Simulation summary

According to r²SCAN, Y3Si5(0001)/Si(111) interface with interstitial H (sheet concentration of 1.3×10¹⁴ atoms/cm²) (remark: an idealized interface; this method failed its lab check) has an electron barrier of 0.09 eV and a hole barrier of 0.69 eV.
At the r2SCAN with HSE06 band edges level, ZrNi on GaAs(110) (remark: this method failed its lab check) shows an electron barrier of 0.62 eV and a hole barrier of 0.61 eV.
At the r2SCAN with HSE06 band edges level, Mo2B on InP(110) (remark: this method failed its lab check) shows an electron barrier of 0.31 eV and a hole barrier of 1.03 eV.
According to r2SCAN+rVV10 with HSE06 band edges, Nb(110) on La2O3(0001) (A-type sesquioxide structure) has an electron barrier of 1.04 eV.
At the r2SCAN with hybrid band edges level, amorphous Hf1O1.22N0.52 on SiGe (remark: a learned potential made the glass; this method failed its lab check) shows an electron barrier of 1.677 eV and a hole barrier of 1.75 eV.
In the lab, GdSi2 on Si shows a Schottky barrier for electrons of 0.37 eV (n-type Si) and a Schottky barrier for holes of 0.67 eV (film, (100) face, p-type Si, single-crystal orthorhombic epitaxial silicide). At the r2SCAN with HSE06 band edges level, a gadolinium disilicide/silicon(001) stack (remark: 4f levels left out) shows an electron barrier of 0.431 eV and a hole barrier of 0.688 eV.
At the r2SCAN with HSE06 band edges level, a palladium monogermanide/indium arsenide (110) stack (remark: this method failed a lab check: a barrier's change between two contacts on one III–V crystal; this method failed a lab check: a barrier's change between two nitrides or other such compounds on Si or Ge) shows an electron barrier of -0.414 eV and a hole barrier of 0.663 eV.
At the HSE level, Au(001)/GaAs(001) interface with Te on the As site (sheet concentration of 1.56×10¹⁴ atoms/cm²) (remark: a lone dopant may differ; an idealized interface; the same calculation in r2SCAN failed its lab check on Si and Ge) shows an electron barrier of 0.48 eV and a hole barrier of 0.87 eV.
According to r2SCAN+rVV10 with HSE06 band edges, a cubic LaPd3(100)/cubic aluminum antimonide (100) Schottky contact, fit 2 (remark: this method failed a lab check: a barrier's change between two metals on one substrate) has an electron barrier of 0.931 eV and a hole barrier of 0.623 eV.
According to r2SCAN+rVV10 with HSE06 band edges, a tetragonal niobium phosphide (001)/tetragonal CZTS(001) Schottky contact (remark: this method failed a lab check: a barrier's change between two metals on one substrate) has an electron barrier of 0.433 eV and a hole barrier of 0.896 eV.
At the r2SCAN with HSE06 band edges level, a ZrNi3/aluminum nitride (10-10) stack (remark: this method failed its lab check) shows an electron barrier of 2.89 eV and a hole barrier of 2.72 eV.
According to r2SCAN+rVV10 with HSE06 band edges, a cubic niobium(110)/tetragonal strontium tungstate (001) Schottky contact, fit 4 (remark: this method failed a lab check: a barrier's change between two metals on one substrate) has an electron barrier of 1.12 eV and a hole barrier of 4.83 eV.
According to r2SCAN+rVV10 with HSE06 band edges, a monoclinic Co2Al9(001)/tetragonal InGaAs2(100) [zincblende (110)] Schottky contact (remark: this method failed a lab check: a barrier's change between two metals on one substrate) has an electron barrier of 0.15 eV and a hole barrier of 0.41 eV.
According to r2SCAN with HSE06 band edges, a gadolinium monosilicide/silicon(110) stack (remark: this method failed a lab check: a barrier's change between two contacts on one III–V crystal; this method failed a lab check: a barrier's change between two nitrides or other such compounds on Si or Ge; 4f levels left out) has an electron barrier of 0.468 eV and a hole barrier of 0.651 eV.
At the r2SCAN+rVV10 with HSE06 band edges level, a rhombohedral antimony(01-15)/orthorhombic calcium stannate (010) Schottky contact (remark: this method failed a lab check: a barrier's change between two metals on one substrate) shows an electron barrier of 1.16 eV and a hole barrier of 3.05 eV.
According to r2SCAN+rVV10 with HSE06 band edges, P6/mmm VB2(10-11) on P-3m1 CaMg2Sb2(0001) (remark: this method failed a lab check: a barrier's change between two metals on one substrate) has an electron barrier of 0.675 eV and a hole barrier of 0.499 eV.